DFT results

At the DFT-r2SCAN level, monoclinic Ba3V4O13 in C2/c shows a shear modulus of 15.4 GPa, a Young's modulus of elasticity of 41.6 GPa, a Poisson's coefficient ν of 0.35, a mass density of 4.05 g/cm^3, a bulk modulus B of 41.3 GPa and an A^U of 1.6.

According to r2SCAN with spin–orbit coupling, electrons in monoclinic BaMg3Sn2 in C2/m (remark: The undoped crystal's own electrons and holes change the coefficient by 10 μV/K or more up to 10²¹ per cm³ at 300 K, up to 10²¹ at 600 K and up to 10²¹ at 900 K, and the second set's often at heavier doping and lower temperature too. Those values, of which some even have their sign reversed, hang on the overlap, and on giving electrons and holes the same relaxation time. r2SCAN can close a real gap. HSE06 gives these bands no gap) has a 300 K Seebeck coefficient when doped to 1e+18 carriers per cubic centimeter of 11 uV/K, a 300 K Seebeck coefficient when doped to 1e+19 carriers per cubic centimeter of 11 uV/K, a 300 K Seebeck coefficient when doped to 1e+20 carriers per cubic centimeter of 10 uV/K and a 300 K Seebeck coefficient when doped to 1e+21 carriers per cubic centimeter of -1 uV/K.

According to DFT-r2SCAN, La4Cu4O4SeS3 in P4mm has a longitudinal piezoelectric e constant maximised over direction of 0.16 C/m2, a maximum longitudinal piezoelectric strain coefficient of 1.7 pC/N, a maximum shear piezoelectric charge constant of 4.1 pC/N, a magnitude of dh of 0.8 pC/N, a piezoelectric voltage constant g33 maximized over crystal orientation of 9.7 mV m/N and a highest electromechanical coupling constant K² (thickness mode) of 0.1 %.

According to r2SCAN+U, cubic FeScF6 in Fm-3m has an energy above the convex hull of 12 meV atom⁻¹ and a mass density of 2.90 g/cm^3.

According to r2SCAN+rVV10, rhombohedral BiSb3Te3 in R-3m (remark: metallic, and in good metals electrons carry most of the heat) has a ratio of bulk to shear moduli (K/G) of 1.56, a longitudinal sound velocity vL of 3.01 km s⁻¹, a S-wave velocity VS of 1.77 km s⁻¹, a Debye-averaged speed of sound of 1.96 km s⁻¹, a ΘD of 182 K and a minimum lattice thermal conductivity κ_min of 0.36 W/(m·K).

At the vdW-DF2 level, hexagonal BaPdGa in P63/mmc shows a N(E) within ~0.4 eV of EF of 0.834 states/eV per atom, a shear modulus (VRH average) of 6.24 GPa, a Hill-averaged Young's modulus of 17.75 GPa, an elastic stiffness coefficient c11 of 53.08 GPa, an elastic stiffness coefficient c12 of 47.48 GPa and an elastic stiffness coefficient c13 of 27.40 GPa.

At the DFT-r2SCAN level, monoclinic Sr2PdGe2 in C2/m shows a PDOS(EF) of strontium 4d orbitals per eV per atom of Sr of 0.35, a PDOS(EF) of palladium 4d orbitals per eV per atom of Pd of 0.26, a PDOS(EF) of germanium 4s orbitals per eV per atom of Ge of 0.017 and a PDOS(EF) of germanium 4p orbitals per eV per atom of Ge of 0.66.

At the DFT-r2SCAN level, tetragonal LaMgCuSi2 in I-4m2 shows an ε1 at 633 nm of 7.3 and an imaginary part of the dielectric function at 633 nm of 18.

At the DFT-r2SCAN level, the 189Os Mössbauer spectrum of LiNd2OsO6 in P21/c shows an isomer shift δ at the Os site referred to the iridium-189 source of -0.22 mm/s.

At the HSE06 with spin–orbit coupling level, tetragonal MgHg3Te4 in I-42m shows a ratio of electrical conductivity to relaxation time at 300 K without doping of 3.7e-05 ×10¹⁸ per Ω m s, a ratio of electrical conductivity to relaxation time at 600 K without doping of 0.017 ×10¹⁸ per Ω m s and a ratio of electrical conductivity to relaxation time at 900 K without doping of 0.17 ×10¹⁸ per Ω m s.

At the r2SCAN+rVV10 level, PdSe2 monolayer/Au(111) shows an ideal work of separation (unrelaxed) of 0.803 J/m2, an out-of-plane spacing between the 2D layer and the electrode of 2.535 Å, a work function Φ of the contact of 5.295 eV and a sheet-induced vacuum level shift of -0.588 eV.

At the r2SCAN+rVV10 level, a tetragonal AgCuAl2Te4(102) slab in I-4 (top layer Te, then AgCuAl2Te3, from the bulk band edges) shows a valence band maximum below the vacuum level of 5.1 eV.